crystal; space group; method; lowest optical vibration at Γ [cm⁻¹]
copper(II) metavanadate (CuV2O6); P-1; r2SCAN+U; 104